DFT results

Q: What does GGA-PBE give for La1 O8 Si2 Ta1 (I-4m2)?
A: The unit-cell volume (24 atoms) is 289.8 Å³.